crystal  space group  method  refractive indices for light polarised (across c)  refractive indices for light polarised (along c)
Mg2ZnWN4  I-42m  r2SCAN  2.346  2.150
HgAsP  P3m1  r2SCAN  3.893  3.261
GeSiO₄  I-4  r2SCAN  1.537  1.546
MgZn₂BeO₄  I-42m  r2SCAN  1.870  1.874